Calculated properties

Crystal	Symmetry	Case	Method	Remark	Result
CuGaTeS	Cc, monoclinic	-	DFT (r2SCAN)	-	Te a-axis RMS displacement at 298 K 0.093 angstrom; rms displacement u_rms of Te along [010] at T = 298 K 0.091 angstrom; rms thermal displacement of Te atoms parallel to c at 298 K 0.096 angstrom; S a-axis RMS displacement at 298 K 0.094 angstrom; rms displacement u_rms of S along [010] at T = 298 K 0.093 angstrom; rms thermal displacement of S atoms parallel to c at 298 K 0.092 angstrom
SrYb(OH)2Br2	P3m1, trigonal	-	r2SCAN shifted to the HSE06 gap	-	calculated energy difference ΔE (absorption onset minus band gap) 0.21 eV; direct absorption onset at α = 10 μm⁻¹ 3.51 eV; linear absorption coefficient (direct transitions, 589 nm) 0.00 per μm; theoretical maximum power conversion efficiency of a 0.5 μm thick solar cell from direct absorption 12.0 %
ScHfFeNi	P4mm	-	DFT (r2SCAN)	-	Drude plasma energy ħΩ_p 3.79 eV; root-mean-square Fermi velocity 4.34 ×10⁵ m/s; ρλ 15.6 ×10⁻¹⁶ Ω m²; minimum unscreened plasma frequency 3.57 eV; ħω_p (max) 3.90 eV; ρ0λ along the best axis 14.7 ×10⁻¹⁶ Ω m²
MgMnCu4Al2	P4/mmm, tetragonal	-	r2SCAN + spin-orbit coupling	-	spin contribution to the magnetization 0.42 T
HoFe3Au2	P6/mmm, hexagonal	using the HoFe3Cu2 cell parameters	MVS	-	magnetic moment 1.86 μ_B/atom
MgNiGe2O6	C2/c	-	r2SCAN+U	-	elastic constant C44 81.6 GPa; elastic constant C55 71.4 GPa; elastic constant C66 65.6 GPa; elastic constant C15 23.4 GPa; elastic constant C25 26.2 GPa; elastic constant C35 6.2 GPa
Bi2OS2	P4/nmm, tetragonal	-	HSE06 + spin-orbit coupling	-	intrinsic Seebeck coefficient at 300 K -145 μV/K; intrinsic Seebeck coefficient at 600 K -74 μV/K; intrinsic Seebeck coefficient at 900 K -56 μV/K
Co3Pt	Pmmm, orthorhombic	-	DFT (r2SCAN)	-	mean Bader charge on cobalt atoms 0.24 e; mean Bader charge on platinum atoms -0.73 e
ScNi2P2	I4/mmm, tetragonal	-	DFT (r2SCAN)	-	G-modulus 84 GPa; elastic modulus (E) 216 GPa
SrCaPdAg	Amm2, orthorhombic	-	DFT (r2SCAN)	-	unscreened Drude ħω_p 4.15 eV; unscreened plasma energy (minimum over polarisation directions) 3.56 eV; lowest plasmon energy 6.09 eV; plasmonic quality factor −ε1/ε2 at 633 nm 0.61; αs (opaque sample) 42 %; visible transmittance T_vis at a film thickness of 10 nm 40 %
MgP2	Cmce, orthorhombic	-	r2SCAN + spin-orbit coupling	The undoped crystal's own electrons and holes change the coefficient by 10 μV/K or more up to 10¹⁸ per cm³ at 900 K, and the second set's often at heavier doping and lower temperature too. Those values hang on the gap, and on giving electrons and holes the same relaxation time. r2SCAN usually makes a gap too narrow. HSE06 gives these bands a gap of 1.30 eV	intrinsic σ/τ along the a axis at 600 K 0.00022 ×10¹⁸ per Ω m s; intrinsic σ/τ along the a axis at 900 K 0.010 ×10¹⁸ per Ω m s; undoped conductivity σ along lattice vector b divided by scattering time τ at 600 K 0.00032 ×10¹⁸ per Ω m s; undoped conductivity σ along lattice vector b divided by scattering time τ at 900 K 0.015 ×10¹⁸ per Ω m s; undoped conductivity σ along lattice vector c divided by scattering time τ at 600 K 0.00019 ×10¹⁸ per Ω m s; undoped conductivity σ along lattice vector c divided by scattering time τ at 900 K 0.0077 ×10¹⁸ per Ω m s
Ti3AlO	Cmcm	neutral Al-on-Ti antisite (15-fold site), 30-atom cell	DFT (r2SCAN)	-	electronic DOS in a window of about ±0.4 eV centered on the Fermi energy 0.572 states/eV per atom
Tm2RuB6	Pbam, orthorhombic	-	DFT (r2SCAN)	-	average Bader volume of Tm 12.4 Å^3; average Bader volume of Ru 14.4 Å^3; average Bader volume of B 8.9 Å^3
PdHf8Ge4Te8	R-3m, rhombohedral	-	DFT (r2SCAN)	-	volume per atom 24.9 Å³ per atom
YCoB4	I4/mmm, tetragonal	-	DFT (r2SCAN)	-	unscreened Drude ħω_p 1.81 eV; lowest plasmon energy 19.79 eV; αs (opaque sample) 51 %; visible transmittance T_vis at a film thickness of 10 nm 25 %; bandwidth of hyperbolic dispersion 0.00 eV; average imaginary part of the interband relative permittivity (800–2500 nm) 21
Ag3Cu3P2S8	P1, triclinic	-	DFT (r2SCAN)	-	dimensionless Fröhlich coupling strength for electrons 0.324; conduction-band polaron binding energy 9.7 meV; electron polaron effective mass 0.26 m_0; αh 0.599; E_bind of the hole polaron 18 meV; effective mass of the hole polaron 0.94 m_0
Pb5Si4C3	Pm, monoclinic	at a pressure of 0.5 GPa	DFT (r2SCAN)	-	distance from carbon to the furthest atom in its first coordination sphere 1.802 angstrom; change in cell volume -0.932 %
barium orthotellurate	R-3, rhombohedral	-	DFT (r2SCAN)	-	Ba 5p orbital occupancy per atom 5.9; VBM-referenced center of mass of the occupied Ba 5p partial DOS -10.76 eV; Te 5s orbital occupancy per atom 0.7; VBM-referenced center of mass of the occupied Te 5s partial DOS -8.44 eV; Te 5p orbital occupancy per atom 1.2; VBM-referenced center of mass of the occupied Te 5p partial DOS -4.41 eV
CaBr2·6H2O	P321, trigonal	selenium replacing bromine	hybrid DFT (HSE06)	-	(0/+1) defect level above the top of the valence band 1.75 eV; (0/+1) defect level below the bottom of the conduction band 3.62 eV; (-1/0) defect level above the top of the valence band 2.32 eV; (-1/0) defect level below the bottom of the conduction band 3.05 eV
ThIn	Pbcm, orthorhombic	-	DFT (r2SCAN)	-	density of states at the Fermi level 0.82 per eV per atom
Sr2VN3	Cmcm, orthorhombic	-	DFT (r2SCAN)	-	minimum V–N interatomic distance 1.78 angstrom; minimum Sr–N interatomic distance 2.51 angstrom
TlAuI6(110) surface	C2/m, monoclinic	film thickness 12.9 Å	optB88-vdW	-	surface electron affinity (EA) 5.21 eV
CsLa7As4Te2Se	I-4m2, tetragonal	-	r2SCAN+rVV10	the magnetic order is undecided	largest atom-resolved magnetic moment 0.06 Bohr magnetons; net magnetization 0.02 T; magnitude of the spin polarization at the Fermi level 12 %
Ba2TeBr2	R-3m, rhombohedral	-	r2SCAN+D3(BJ)	-	ρ 4.422 g/cm^3; average nearest-neighbor distance 3.281 angstrom; Ba–neighbour distance averaged over the 6 closest atoms 3.369 angstrom